Calculated properties

* Na2SiO3 in Cmc21: r2SCAN conventional cell volume 305.8 Å³, number of formula units Z 4
* Cu6GeNbS8 in P63mc: r2SCAN unit-cell volume 605.4 Å³, number of formula units Z 2
* MgNi2Ga in P4/mmm: r2SCAN unit cell volume 50.32 Å³, number of atoms in the cell 4
* WTa5Al2 in P-4m2: PBEsol unit-cell volume 133.7 Å³, number of formula units Z 1
* Cu13Ga2 in P-1: r2SCAN conventional cell volume (Z = 1) 177.6 Å³
* TiSe2 in Fd-3m: r2SCAN cell volume V 1084 Å³, number of formula units Z 16
* GdMn4In8 in I4/mmm: PBE+U unit cell volume (Z = 2) 542.6 Å³
* Zr5Mo in C2/m: r2SCAN unit cell volume 260.6 Å³, number of atoms in the cell 12
* CeSF in P4/nmm: r2SCAN conventional cell volume 110.4 Å³, number of atoms in the cell 6
* In3Al5PAs7 in Pm: MACE-MPA-0 (machine-learned potential) cell volume 402.1 Å³, number of formula units Z 1
* Ba3Zr2PbO9 in P-3m1: PBEsol volume of the conventional unit cell (15 atoms) 223.8 Å³
* LaTiNi2 in Amm2: MACE-MPA-0 (machine-learned potential) (remark: doubtful: it relaxed to a cell whose proportions differ from the given one's by over 8%) cell volume (8 atoms) 149.1 Å³, volume per atom 18.64 Å³
* BeCd3S4 in I-42m: PET-OMat-S (machine-learned potential) unit cell volume (16 atoms) 361.1 Å³, volume per atom 22.57 Å³
* AgTlSe2 in R3m: PBEsol volume of the unit cell (hexagonal axes, Z = 3) 339.8 Å³
* InSnTe2 in R-3m: r2SCAN+rVV10 cell volume V (hexagonal axes) 367.6 Å³, number of formula units Z 3
* La2Co2PdP4 in P-4m2: r2SCAN unit cell volume (9 atoms) 156.9 Å³, volume per atom 17.43 Å³
* P-Ti3AlC: PBEsol conventional cell volume 70.98 Å³, number of atoms in the cell 5
* GdRhSnH2 in P63/mmc: r2SCAN cell volume (Z = 2) 145.6 Å³
* Hg2Ge in Fm-3m: r2SCAN unit cell volume (12 atoms) 295.5 Å³
* NbCoP in Pnma: r2SCAN unit cell volume (12 atoms) 151.9 Å³
* ZnSiTeO6 in P312: r2SCAN unit cell volume 92.25 Å³, number of atoms in the cell 9
* HfTiC in R3m: r2SCAN volume of the unit cell (hexagonal axes, 9 atoms) 132.5 Å³
* Ba5Bi2Te2S6 in P-3m1: r2SCAN+rVV10 unit-cell volume 485.5 Å³, number of atoms in the cell 15
* MgHfO3 in R3c: r2SCAN volume of the conventional unit cell (hexagonal axes, Z = 6) 339.3 Å³, volume per atom 11.31 Å³
* HgScI5 in I-4: r2SCAN+rVV10 unit cell volume (14 atoms) 522.9 Å³
* BaCaBiBr in R-3m: r2SCAN volume of the unit cell (hexagonal axes, 24 atoms) 956.4 Å³, volume per atom 39.85 Å³
* Ba3Cu2O5 in Immm: CHGNet 0.3.0 (machine-learned potential) unit cell volume (Z = 2) 335.8 Å³, volume per atom 16.79 Å³
* BeZnS2 in P3m1: PBEsol volume of the unit cell (4 atoms) 66.74 Å³
* InGe2Sb in I-42d: LDA unit cell volume (16 atoms) 447.8 Å³
* B4AsP3 in I-42m: r2SCAN unit cell volume 194.2 Å³, number of formula units Z 2, volume per atom 12.14 Å³
* hcp Hf: vdW-DF-cx unit-cell volume 43.20 Å³, number of atoms in the cell 2, volume per atom 21.60 Å³
* Li4AgCl5 in R-3m: PET-OMAD-S (machine-learned potential) unit cell volume (hexagonal axes) 513.1 Å³, number of formula units Z 3, volume per atom 17.10 Å³